First-principles data

When WGa3Sc3O12 (R3) is calculated with HSE06, the conventional cell volume (hexagonal axes, Z = 3) is 619.8 Å³ and the volume per atom is 10.87 Å³.